DFT results

| Formula | Symmetry | Method | Result |
|---|---|---|---|
| Ba2Mg3Zn2 | C2/m | r²SCAN | conventional cell volume 416.4 Å³; number of atoms in the cell 14; volume per atom 29.74 Å³ |
| Li2MgBr2Cl2 | Cmmm | WC | volume of the conventional unit cell (Z = 2) 296.9 Å³; volume per atom 21.21 Å³ |
| TaTe4 | P4/ncc | r²SCAN | unit cell volume 1823 Å³; number of atoms in the cell 60; volume per atom 30.38 Å³ |
| SnP4O11 | Cmce | r²SCAN | unit-cell volume 1988 Å³; number of atoms in the cell 128; volume per atom 15.53 Å³ |
| Al4GaP4Sb | Cm | GFN1-xTB (tight binding) | unit cell volume (20 atoms) 443.5 Å³; volume per atom 22.17 Å³ |
| AgAlP2S6 | C2 | r2SCAN+D4 | volume of the unit cell (Z = 2) 407.6 Å³ |
| La2MnFeO6 | Fm-3m | PET-OMat-S (machine-learned potential) | volume of the conventional unit cell (Z = 4) 484.3 Å³; volume per atom 12.11 Å³ |
| Ge3Si3C2 | R3m | HSE06 | unit cell volume (hexagonal axes) 379.5 Å³; number of formula units Z 3 |